| compound | symmetry | theory | remark | result |
|---|---|---|---|---|
| Sc2Zn6Sn3 | P-62m | r²SCAN | metallic, and in good metals electrons carry most of the heat | B/G ratio 2.80; longitudinal acoustic velocity 4.12 km s⁻¹; speed of sound (transverse waves) 2.03 km s⁻¹; average speed of sound 2.27 km s⁻¹; Debye temperature 252 K; minimal lattice thermal conductivity (k_min) 0.63 W/(m·K) |
| CrB-type ZrAl | - | r2SCAN+rVV10 | - | modulus of rigidity 76 GPa; Young's modulus E 188 GPa |